When monolayer InSe on Pb(110) is calculated with r²SCAN+rVV10 with HSE06 band edges (remark: this method failed a lab check: a barrier's change between two contacts, against spectra), the barrier height Φ$_{Bn}$ is 0.122 eV and the barrier height Φ$_{Bp}$ is 2.29 eV. We ran r²SCAN with independent particles and G0W0's gap, at long wavelengths on orthorhombic CaTiO3 [Pnma] (gap: G0W0, wavelength: 589, thickness: 500) and found that its static refractive index in the independent-particle approximation is 2.20 and its IPA birefringence Δn(0) in the static limit is 0.004. In the lab, it shows a refractive index of 2.34 (perovskite, at 589 nm) and a size of the birefringence of 0.002 (perovskite, orthorhombic, single crystal, at 589 nm). When Ba$_2$SrH$_3$O$_3$Br$_3$ [R3, #146] (uniaxial strain ∥ [11$\bar{2}$0]: +2%, transverse dimensions constant) is calculated with HSE06, the computed electronic band gap is 5.44 eV. When cesium potassium cadmium arsenide (CsKCd$_2$As$_2$) [P4mm, #99] is calculated with PET-OMAD-S (machine-learned potential), the bulk modulus B is 21 GPa. We ran r²SCAN on CaB2C6 [Cmmm] and found that its ρ$_{calc}$ is 2.15 g/cm3, its cohesive energy (E$_{coh}$) is 6.91 eV/atom and its Fermi-level density of states is 0.005 per eV per atom. We ran r²SCAN on Al$_3$Np(BO$_3$)$_4$ [C2, #5] and found that its m(Np) is 3.45 μB. We ran r²SCAN+rVV10 on InSe(0001) [P6$_3$/mmc] with a SnS$_2$(0001) overlayer and found that its separation work is 0.218 J/m2, its shortest interatomic distance across the interface is 3.54 Å and its interface dipole Δ is -0.0346 eV. We ran r²SCAN+rVV10 on RaSeS2 [P-421m] and found that its m$_e$* (∥ ab) is 0.68 mₑ and its electron effective mass along the c axis is 1.4 mₑ.